DFT results

Crystal	Space group	Case	Functional	Remark	Result
Na2Tl3Br5	C2/m	-	r²SCAN+rVV10	-	average QTAIM charge of Na 0.88 e; average QTAIM charge of Tl 0.66 e; average QTAIM charge of Br -0.75 e
ordered ScTe<sub>0.5</sub>Se<sub>0.5</sub>	No. 160	-	GGA-PBEsol	-	longitudinal sound speed in the polycrystalline material 5.083 km s⁻¹; aggregate shear-wave velocity V<sub>S</sub> 2.925 km s⁻¹; elastic-constant Debye temperature T<sub>D</sub> 346.2 K
NaAg2TcBr8	P2/m	-	HSE	-	calculated minimum direct band gap 0.19 eV
B<sub>3</sub>AlAsSb<sub>3</sub>	No. 160	same cell size and shape as B<sub>3</sub>AlPSb<sub>3</sub>	r²SCAN	-	min. optical phonon freq. at Γ (imag. as negative) 47.92 1/cm
Mg<sub>3</sub>Ag<sub>7</sub>Zn<sub>2</sub>	No. 139	-	r²SCAN	-	mean atomic volume 16.9 A^3/atom
BaSmCuS<sub>3</sub>	No. 63	-	GW (G0W0 from r²SCAN)	-	quasi-particle pole strength at the valence band top 0.72; QP renormalization factor Z<sub>CBM</sub> 0.80
GdCuGe	No. 194	-	r²SCAN	-	resistivity × MFP, worst axis 195 ×10⁻¹⁶ Ω m²
Ba<sub>2</sub>SnSbP	No. 11	-	r²SCAN with spin–orbit coupling	The undoped crystal's own electrons and holes change the coefficient by 10 μV/K or more up to 10¹⁹ per cm³ at 300 K, up to 10²⁰ at 600 K and up to 10²⁰ at 900 K, and the second set's often at heavier doping and lower temperature too. Those values, of which some even have their sign reversed, hang on the gap, and on giving electrons and holes the same relaxation time. r2SCAN usually makes a gap too narrow. HSE06 gives these bands a gap of 0.23 eV	smallest principal value of intrinsic σ/τ at room temperature 0.14 ×10¹⁸ per Ω m s; smallest principal value of intrinsic σ/τ at 600 K 0.69 ×10¹⁸ per Ω m s; smallest principal value of intrinsic σ/τ at 900 K 1.3 ×10¹⁸ per Ω m s
Ti<sub>3</sub>In<sub>5</sub>	No. 47	-	r²SCAN	-	first-neighbor distance r(In–In) 2.94 angstrom; shortest Ti–In distance 2.99 angstrom
Ca<sub>2</sub>AlSn	No. 11	-	r²SCAN	-	average QTAIM charge of Ca 1.36 e; average QTAIM charge of Al -0.58 e; average QTAIM charge of Sn -2.14 e
Zr<sub>2</sub>CuSb<sub>3</sub>	No. 115	-	r²SCAN	-	perceptual lightness L* 71; CIELAB red-green coordinate a* 2; b* (CIELAB color) 0.00; CIELAB chroma C* 2
InRhCl<sub>6</sub>	No. 5	-	r²SCAN+rVV10	-	average Bader volume of In 13.7 Å3; average Bader volume of Rh 13.1 Å3; average Bader volume of Cl 27.6 Å3
CaPaO₂N	I4/mcm, no. 140	-	HSE	-	calculated VBM–CBM gap 3.38 eV
PdSnAs<sub>2</sub>	No. 12	-	r²SCAN	-	DOS at E<sub>F</sub> with SOC 0.29 per eV per atom
Au(100) [Fm-3m] on a NdSe<sub>2</sub>(100) [P2<sub>1</sub>/c] substrate	-	-	r²SCAN+rVV10	-	minimum interfacial distance 2.70 angstrom; interface dipole Δ 0.41 eV
CdS	P42/mnm	-	r²SCAN+rVV10	-	average QTAIM charge of Cd 0.95 e; average QTAIM charge of S -0.95 e